Simulation summary

formula	symmetry	case	theory	result
HfVBr6	P-31m	-	revTPSS	net magnetic moment μ 0.00 μ_B/atom
(001)-oriented CuCaP2O7 surface	P21/c	terminated by a half-occupied layer of O over P, O, O, a half-occupied layer of O and Cu, from the bulk band edges	DFT-HSE06	valence band maximum below the vacuum level 11.34 eV
YFeTeO6	P-31c	-	r2SCAN+U and HSE06	centre of the most intense infrared absorption band 479 cm-1; integrated intensity of the strongest infrared absorption band 1614 km/mol; combined IR intensity of all vibrational modes 7417 km/mol; ω_LO,max 742 cm-1
ordered Cd0.5Zn0.5Se	P-4m2	H_i	DD-RSH-CAM	(+1/-1) transition level above the valence band 1.96 eV; (+1/-1) transition level below the conduction band 0.42 eV
CsCa(N3)3·H2O	P-1	Cl on O's site	r2SCAN with HSE06 band edges	(+1/-1) transition level above the valence band 2.24 eV; (+1/-1) transition level below the conduction band 3.17 eV
Pb5Ti5O14	P1	-	r2SCAN+U	effective mass of electrons 2.20 m_0
KNiP3O9	R3	-	r2SCAN+U	spontaneous polarization 1.8 μC/cm2; barrier height for polarisation switching, upper bound 18.1 meV/atom; upper bound on the polar well depth 18.1 meV/atom; upper bound on the theoretical polarization switching field 178 MV/cm; nonpolar reference energy per atom above the polar state 18.1 meV/atom
(011)-oriented double perovskite IrInSr2O6 surface	-	terminated by a half-occupied layer of In over O	DFT-r2SCAN	magnetic moment within the atomic spheres of the uppermost Ir atoms 0.99 μ_B